{"formula": "rock-salt titanium monocarbide", "xc": "LDA", "total spin moment [μB/formula unit]": 0.00}